First-principles data

## T′-praseodymium cuprate
DFT (r2SCAN) results
mean field temperature without 4f moments: 319 K
Curie Weiss temperature without 4f moments: -333 K
magnon bandwidth: 485 meV
fastest magnon speed: 120 km/s